{"formula": "triclinic NbXeBr5", "sg": "P-1", "xc": "r2SCAN+rVV10", "conventional cell volume [Å³]": 485.0, "number of formula units Z": 2}
{"formula": "hexagonal Al9Co2Ba", "sg": "P6/mmm", "xc": "r2SCAN", "conventional cell volume [Å³]": 212.3, "number of formula units Z": 1}
{"formula": "rhombohedral FeHfB2O6", "sg": "R-3", "xc": "PBE", "conventional cell volume (hexagonal axes, Z = 3) [Å³]": 308.4}
{"formula": "trigonal AlIn2P2Sb", "sg": "P3m1", "xc": "r2SCAN", "conventional cell volume (6 atoms) [Å³]": 160.7, "volume per atom [Å³]": 26.78}
{"formula": "tetragonal ZnLi2Si2", "sg": "I41/amd", "xc": "r2SCAN", "conventional cell volume (Z = 4) [Å³]": 296.4}
{"formula": "cubic perovskite SnPbO3", "xc": "PBEsol", "conventional cell volume [Å³]": 67.24, "number of formula units Z": 1}
{"formula": "B2 OsHf", "xc": "PBE", "conventional cell volume [Å³]": 34.74, "number of atoms in the cell": 2}
{"formula": "monoclinic AuPd3V4Ti8", "sg": "Cm", "xc": "PBEsol", "conventional cell volume [Å³]": 476.5, "number of atoms in the cell": 32}
{"formula": "tetragonal Ni2Ru3CoSi3", "sg": "I-4m2", "xc": "r2SCAN", "conventional cell volume (18 atoms) [Å³]": 246.9}
{"formula": "rhombohedral MoB3", "sg": "R-3m", "xc": "HSE12s", "conventional cell volume (hexagonal axes, Z = 6) [Å³]": 215.1, "volume per atom [Å³]": 8.961}
{"formula": "tetragonal PbRa2BaF8", "sg": "P4/mmm", "xc": "PBE0-1/3+SOC", "conventional cell volume (Z = 1) [Å³]": 240.3, "volume per atom [Å³]": 20.03}
{"formula": "CsTa3O6(SeO3)2", "sg": "P-3m1", "xc": "revPBE+D3", "conventional cell volume [Å³]": 289.6, "number of formula units Z": 1}
{"formula": "tetragonal FeNiN", "sg": "P4/mmm", "xc": "r2SCAN", "conventional cell volume [Å³]": 29.22, "number of atoms in the cell": 3}
{"formula": "orthorhombic VTi3O8", "sg": "C222", "xc": "LDA", "conventional cell volume [Å³]": 260.2, "number of atoms in the cell": 24}
{"formula": "chalcostibite CuSbS2", "sg": "Pnma", "xc": "PET-OMat-S (machine-learned potential)", "conventional cell volume [Å³]": 339.5, "number of formula units Z": 4}
{"formula": "orthorhombic ordered W0.5Mo0.5", "sg": "Cmmm", "xc": "PBE", "conventional cell volume [Å³]": 191.6, "number of atoms in the cell": 12}